[r²SCAN + spin-orbit coupling] TmCuGe (space group P63/mmc, hexagonal) (remark: The undoped crystal's own electrons and holes change the coefficient by 10 μV/K or more up to 10²¹ per cm³ at 300 K, up to 10²¹ at 600 K and up to 10²¹ at 900 K, and the second set's often at heavier doping and lower temperature too. Those values, of which some even have their sign reversed, hang on the overlap, and on giving electrons and holes the same relaxation time. r2SCAN can close a real gap. In the DFT code and without spin-orbit coupling, HSE06 gives these bands no gap): σa/τ (undoped, 300 K) = 230 ×10¹⁸ per Ω m s, σa/τ (undoped, 600 K) = 220 ×10¹⁸ per Ω m s, σa/τ (undoped, 900 K) = 220 ×10¹⁸ per Ω m s, relaxation-time-normalized electrical conductivity of the undoped crystal parallel to the c axis at 300 K = 78 ×10¹⁸ per Ω m s, relaxation-time-normalized electrical conductivity of the undoped crystal parallel to the c axis at 600 K = 84 ×10¹⁸ per Ω m s, relaxation-time-normalized electrical conductivity of the undoped crystal parallel to the c axis at 900 K = 96 ×10¹⁸ per Ω m s
[r2SCAN] Gd2B5 (space group P21/c): C46 = -6.9 GPa
[r2SCAN] Ba4Hg3In (space group I4/mmm, tetragonal): intensity reflection coefficient at 450 nm = 66 %, intensity reflection coefficient at 550 nm = 62 %, intensity reflection coefficient at 633 nm = 63 %, intensity reflection coefficient at 650 nm = 63 %
[r2SCAN] MgIrSi (space group Pnma, orthorhombic): incompressibility = 160 GPa
[r2SCAN] Ti4Ta3 (space group P21/m, monoclinic): N(EF) with SOC = 1.17 per eV per atom, E_coh with spin-orbit coupling = 5.81 eV atom⁻¹
[r²SCAN+U] α-Fe2O3 (space group R-3c, rhombohedral), neutral O monovacancy, oxygen-rich environment: change in total magnetization = 0.0 Bohr magnetons
[r2SCAN] NbVInC (space group P-3m1, trigonal), Mo at the Nb position, on 1 of 8 sublattice sites: lattice parameter a = 3.115 Å, cell length c = 13.84 Å, average nearest-neighbor distance at the 3-coordinate dopant site = 2.143 Å, change in average atomic volume = -0.521 %
[r2SCAN] V3GaO8 (space group Cm, monoclinic), [010] axis strained uniaxially by -2.4%: longest O–X distance (X = first-shell neighbor) = 2.247 Å, mean lateral strain ε_lat = 0.846 %